compound  space group  functional  result
Ti$_{6}$Ta$_{2}$Mo  No. 147  r2SCAN  partial DOS of Ti 3d states at E$_{F}$ per eV and Ti atom 1.08; partial DOS of Ta 5d states at E$_{F}$ per eV and Ta atom 0.46; partial DOS of Mo 4d states at E$_{F}$ per eV and Mo atom 0.26
Sc$_{3}$Ni$_{7}$Si$_{4}$  No. 12  r2SCAN  partial DOS of Sc 3d states at E$_{F}$ per eV and Sc atom 0.61; partial DOS of Ni 3d states at E$_{F}$ per eV and Ni atom 0.52; partial DOS of Si 3p states at E$_{F}$ per eV and Si atom 0.42
SrAg$_{6}$Ga$_{4}$  No. 187  r2SCAN  partial DOS of Sr 4d states at E$_{F}$ per eV and Sr atom 0.64; partial DOS of Ag 4d states at E$_{F}$ per eV and Ag atom 0.071; partial DOS of Ga 4s states at E$_{F}$ per eV and Ga atom 0.061; partial DOS of Ga 4p states at E$_{F}$ per eV and Ga atom 0.51
CaAu$_{3}$AlSn  No. 15  r2SCAN  partial DOS of Ca 3d states at E$_{F}$ per eV and Ca atom 0.25; partial DOS of Au 5d states at E$_{F}$ per eV and Au atom 0.054; partial DOS of Al 3p states at E$_{F}$ per eV and Al atom 0.23; partial DOS of Sn 5s states at E$_{F}$ per eV and Sn atom 0.053; partial DOS of Sn 5p states at E$_{F}$ per eV and Sn atom 0.52
HfNb$_{5}$Mo$_{4}$  No. 123  r2SCAN  partial DOS of Hf 5d states at E$_{F}$ per eV and Hf atom 1.13; partial DOS of Nb 4d states at E$_{F}$ per eV and Nb atom 0.78; partial DOS of Mo 4d states at E$_{F}$ per eV and Mo atom 0.73
Sc$_{5}$Ir$_{4}$Sn  No. 123  r2SCAN  partial DOS of Sc 3d states at E$_{F}$ per eV and Sc atom 0.21; partial DOS of Ir 5d states at E$_{F}$ per eV and Ir atom 0.11; partial DOS of Sn 5s states at E$_{F}$ per eV and Sn atom 0.037; partial DOS of Sn 5p states at E$_{F}$ per eV and Sn atom 0.23
ScPdIn  P-62m  r2SCAN  partial DOS of Sc 3d states at E$_{F}$ per eV and Sc atom 1.06; partial DOS of Pd 4d states at E$_{F}$ per eV and Pd atom 0.16; partial DOS of In 5s states at E$_{F}$ per eV and In atom 0.028; partial DOS of In 5p states at E$_{F}$ per eV and In atom 0.66
Ba2CuO2Se  P4/mmm  r2SCAN  partial DOS of Ba 5d states at E$_{F}$ per eV and Ba atom 0.031; partial DOS of Cu 3d states at E$_{F}$ per eV and Cu atom 0.11; partial DOS of O 2p states at E$_{F}$ per eV and O atom 0.030; partial DOS of Se 4p states at E$_{F}$ per eV and Se atom 0.58
HfFePt$_{2}$  No. 123  r2SCAN  partial DOS of Hf 5d states at E$_{F}$ per eV and Hf atom 0.25; partial DOS of Fe 3d states at E$_{F}$ per eV and Fe atom 0.64; partial DOS of Pt 5d states at E$_{F}$ per eV and Pt atom 0.17
CaCu$_{2}$AlS$_{4}$  No. 121  r2SCAN  partial DOS of Ca 3d states at E$_{F}$ per eV and Ca atom 0.032; partial DOS of Cu 3d states at E$_{F}$ per eV and Cu atom 0.55; partial DOS of Al 3p states at E$_{F}$ per eV and Al atom 0.033; partial DOS of S 3p states at E$_{F}$ per eV and S atom 0.32
La$_{6}$RuRh$_{2}$Pd  No. 146  r2SCAN  partial DOS of La 5d states at E$_{F}$ per eV and La atom 0.55; partial DOS of La 4f states at E$_{F}$ per eV and La atom 0.056; partial DOS of Ru 4d states at E$_{F}$ per eV and Ru atom 0.19; partial DOS of Rh 4d states at E$_{F}$ per eV and Rh atom 0.13; partial DOS of Pd 4d states at E$_{F}$ per eV and Pd atom 0.069
Y$_{4}$Ni$_{3}$RuSi$_{4}$  No. 115  r2SCAN  partial DOS of Y 4d states at E$_{F}$ per eV and Y atom 0.77; partial DOS of Ni 3d states at E$_{F}$ per eV and Ni atom 0.65; partial DOS of Ru 4d states at E$_{F}$ per eV and Ru atom 0.52; partial DOS of Si 3p states at E$_{F}$ per eV and Si atom 0.39
La$_{2}$NiPd$_{3}$Ge$_{4}$  No. 115  r2SCAN  partial DOS of La 5d states at E$_{F}$ per eV and La atom 0.77; partial DOS of La 4f states at E$_{F}$ per eV and La atom 0.093; partial DOS of Ni 3d states at E$_{F}$ per eV and Ni atom 0.91; partial DOS of Pd 4d states at E$_{F}$ per eV and Pd atom 0.28; partial DOS of Ge 4s states at E$_{F}$ per eV and Ge atom 0.059; partial DOS of Ge 4p states at E$_{F}$ per eV and Ge atom 0.46
TiRhPdSn  No. 119  r2SCAN  partial DOS of Ti 3d states at E$_{F}$ per eV and Ti atom 0.38; partial DOS of Rh 4d states at E$_{F}$ per eV and Rh atom 0.31; partial DOS of Pd 4d states at E$_{F}$ per eV and Pd atom 0.20; partial DOS of Sn 5s states at E$_{F}$ per eV and Sn atom 0.002; partial DOS of Sn 5p states at E$_{F}$ per eV and Sn atom 0.17
CaIr$_{3}$Ge$_{2}$  No. 191  r2SCAN  partial DOS of Ca 3d states at E$_{F}$ per eV and Ca atom 0.14; partial DOS of Ir 5d states at E$_{F}$ per eV and Ir atom 0.48; partial DOS of Ge 4s states at E$_{F}$ per eV and Ge atom 0.045; partial DOS of Ge 4p states at E$_{F}$ per eV and Ge atom 0.25
NbIrAuZn  No. 99  r2SCAN  partial DOS of Nb 4d states at E$_{F}$ per eV and Nb atom 0.92; partial DOS of Ir 5d states at E$_{F}$ per eV and Ir atom 0.34; partial DOS of Au 5d states at E$_{F}$ per eV and Au atom 0.10; partial DOS of Zn 3d states at E$_{F}$ per eV and Zn atom 0.010